When V6WRu5 (Cmmm) is calculated with DFT (r2SCAN), the orbital-resolved DOS at EF for V 3d (eV⁻¹ per V atom) is 1.24, the orbital-resolved DOS at EF for W 5d (eV⁻¹ per W atom) is 0.19 and the orbital-resolved DOS at EF for Ru 4d (eV⁻¹ per Ru atom) is 0.51.
We ran r2SCAN+U on MgCr3(SO4)3(SeO4)3 (P1) and found that its bulk elastic modulus is 55 GPa.